[r2SCAN] CsGaS₂-mC16 (space group C2/c, monoclinic): conventional cell volume = 505.1 Å³, number of atoms in the cell = 16